First-principles data

trigonal Ti₄Co₇Ge (#164) | r²SCAN | unit cell volume 152.2 Å³ | number of atoms in the cell 12